BaZn2Ga (No. 38) | r²SCAN | unit cell volume: 381.3 Å³ | number of formula units Z: 4